Calculated properties

crystal  space group  method  perceptual lightness L*  a* coordinate in CIELAB color space  colour coordinate b*  chroma (C*$_{ab}$)
Cu$_6$IO$_8$Tl  Fm-3m, No. 225  r2SCAN  64  -4  8  8
ZrNi2Pt  P4/mmm  r2SCAN  83  0.00  0.00  0.00